Computed values

formula  symmetry  case  functional  remark  result
tetragonal InAlPt6  P4/mmm, #123  ordered, space group P4/mmm, 67% unlike pairs  GGA-PBEsol  -  electronic density of states near the Fermi level (within about 0.4 eV) 0.631 states/eV per atom; E − E(Fm-3m ordering) -12.27 meV atom⁻¹
orthorhombic Sn2Fe5Si  Cmmm, #65  +3% axial strain along [010] at fixed cross-section  HSE  not the ground state; doubtful: the run may have ended in a false, metastable or unconverged electronic or spin state  electronic density of states near the Fermi level (within about 0.4 eV) 0.338 states/eV per atom; spin polarisation in the vicinity of the Fermi level -33.30 %; highest spin moment of any atom 3.029 μ_B